DFT results

Task: estimate the DFT (r2SCAN) result for YScNi [C2/m].
Answer: number of electrons in occupied 4d states per Y atom 2.2, Y 4d-band center vs. EF (occupied states) -1.51 eV, number of electrons in occupied 3d states per Sc atom 1.8, Sc 3d-band center vs. EF (occupied states) -1.57 eV, number of electrons in occupied 3d states per Ni atom 8.9 and Ni 3d-band center vs. EF (occupied states) -2.12 eV

Q: What does DFT (r2SCAN) give for HfSc4N4 [I4/m, No. 87]?
A: The number of electrons in occupied 3d states per Sc atom is 1.6, the Sc 3d-band center vs. EF (occupied states) is -3.34 eV, the number of electrons in occupied 5d states per Hf atom is 2.5, the Hf 5d-band center vs. EF (occupied states) is -3.22 eV, the number of electrons in occupied 2p states per N atom is 4.2 and the N 2p-band center vs. EF (occupied states) is -4.33 eV.